First-principles data

F6 Mn1 Ti1 (space group R$\bar{3}$)
functional: B3PW91
remark: other calculations of this phase find no net moment
total magnetization per formula unit: 5.00 μB

Ag1 C2 I1 Sc4 (space group P$\bar{6}$m2)
functional: r²SCAN+rVV10
remark: the magnetic order is undecided
total magnetization per formula unit: 0.65 μB

Cu3 Hf1 Li1 Te4 (space group P$\bar{4}$3m)
functional: r²SCAN+rVV10
total magnetization per formula unit: 0.00 μB

Gd1 Li1 Mo2 O8 (space group P2/c)
functional: DFT-r2SCAN
remark: the magnetic order is undecided
total magnetization per formula unit: 0.00 μB

RuIr3B (space group R3m)
functional: DFT-r2SCAN
total magnetization per formula unit: 0.00 μB

alpha-NaOH (space group Cmcm)
functional: r²SCAN+rVV10
total magnetization per formula unit: 0.00 μB

Cs2 Ge1 I6 Pb1 (space group R$\bar{3}$)
functional: r²SCAN+rVV10
total magnetization per formula unit: 0.00 μB

Co3 Rh2 (space group R$\bar{3}$m)
functional: PBEsol+SOC
remark: another spin order may be lower
total magnetization per formula unit: 6.27 μB

Ir1 Ni15 O48 Sr16 (space group Cm)
functional: r²SCANh
remark: the magnetic order is undecided
total magnetization per formula unit: 1.00 μB

Al1 Pd5 Sm1 (space group P4/mmm)
functional: DFT-PBE
remark: 4f moments left out
total magnetization per formula unit: 0.00 μB

Hg1 O1 Sc3 (space group Pm$\bar{3}$m)
functional: r²SCAN+rVV10
total magnetization per formula unit: 0.00 μB

Cl3 O1 Re1 (space group P4$_{2}$/mnm)
functional: r²SCAN+rVV10
total magnetization per formula unit: 0.00 μB

Cs1 Se6 Sn2 Tl1 (space group P1)
functional: HSEsol
total magnetization per formula unit: 0.00 μB

Cu1 P1 S1 (space group Cc)
functional: HSEsol
total magnetization per formula unit: 0.00 μB

Ir1 Mo1 O6 Ru1 (space group P3m1)
functional: HSE12s
remark: another spin order may be lower
total magnetization per formula unit: 1.47 μB

Au1 K2 Pt3 (space group Cmcm)
functional: DFT-r2SCAN
total magnetization per formula unit: 0.00 μB